First-principles data

tetragonal NiPt₃Fe₄(110) surface [P4/mmm, #123], 9.4 Å film
functional: HSE06 hybrid DFT
work function: 4.6 eV

SrCaAg2 [Fm-3m]
functional: PET-MAD-S 1.6 (machine-learned potential)
lowest zone-center optical phonon frequency (negative if imaginary): 61.23 1/cm

tetragonal NiPt₆Mn [P4/mmm, #123]
functional: PBEsol+SOC
net magnetic moment μ: 0.6 Bohr magnetons per atom

orthorhombic K₃FrBr₄ [Cmmm, #65], on the lattice of FrK3Cl4
functional: r2SCAN meta-GGA
lowest zone-center optical phonon frequency (negative if imaginary): 22.24 1/cm